DFT results

Task: estimate the r²SCAN result for hexagonal MgNi₂Cu₃ in P6/mmm.
Answer: perceptual lightness L* 77, CIE a* 4, b* -5 and chroma C* 6

Task: estimate the r2SCAN+rVV10 shifted to the HSE06 gap result for orthorhombic La₂ZnSnSe₅ in Cmc2₁.
Answer: refractive index at 589 nm for light polarized along a 3.74, b-axis refractive index at 589 nm 3.82 and c-axis refractive index at 589 nm 3.78